AMSET without the carriers' screening of phonons (r²SCAN's bands fitted to HSE06's, with spin-orbit coupling) gives BiIrS in P213 (temperature: 600, bands: hse06, carriers: holes, doping: 19) a p-type Seebeck coefficient S (10¹⁹ cm⁻³, 600 K, AMSET) of 412 μV K⁻¹, a (S²σ)_max for hole doping (AMSET, T = 600 K) of 55.0 μW/(cm K²), an AMSET best-axis power factor S²σ at optimal hole doping at 600 K of 55.0 μW/(cm K²), a ratio of the maximum p-type power factor along the best axis to the worst-axis power factor at the same carrier concentration (AMSET, 600 K) of 1.0 and a peak p-type ZT at 600 K with an assumed lattice thermal conductivity of 1.63.
AMSET without the carriers' screening of phonons (r²SCAN's bands fitted to HSE06's, with spin-orbit coupling) gives silver aluminum telluride (AgAlTe2) in No. 122 (temperature: 600, bands: hse06, carriers: holes, doping: 19) a p-type Seebeck coefficient S (10¹⁹ cm⁻³, 600 K, AMSET) of 356 μV K⁻¹, a (S²σ)_max for hole doping (AMSET, T = 600 K) of 16.0 μW/(cm K²), an AMSET best-axis power factor S²σ at optimal hole doping at 600 K of 16.8 μW/(cm K²), a ratio of the maximum p-type power factor along the best axis to the worst-axis power factor at the same carrier concentration (AMSET, 600 K) of 1.2 and a peak p-type ZT at 600 K with an assumed lattice thermal conductivity of 0.53.
AMSET without the carriers' screening of phonons (r²SCAN's bands fitted to HSE06's, with spin-orbit coupling) gives NaCu2AsSe4 in No. 121 (temperature: 600, bands: hse06, carriers: holes, doping: 19) a p-type Seebeck coefficient S (10¹⁹ cm⁻³, 600 K, AMSET) of 458 μV K⁻¹, a (S²σ)_max for hole doping (AMSET, T = 600 K) of 18.0 μW/(cm K²), an AMSET best-axis power factor S²σ at optimal hole doping at 600 K of 18.3 μW/(cm K²), a ratio of the maximum p-type power factor along the best axis to the worst-axis power factor at the same carrier concentration (AMSET, 600 K) of 1.0 and a peak p-type ZT at 600 K with an assumed lattice thermal conductivity of 0.76.